Calculated properties

| crystal | space group | case | method | thermopower S with 1e+18 carriers/cm³ at 600 K [uV/K] | thermopower S with 1e+19 carriers/cm³ at 600 K [uV/K] | thermopower S with 1e+20 carriers/cm³ at 600 K [uV/K] |
|---|---|---|---|---|---|---|
| Lu2Si2O7 | P2_1/c | conduction electrons | HSE06 + SOC | -483 | -288 | -117 |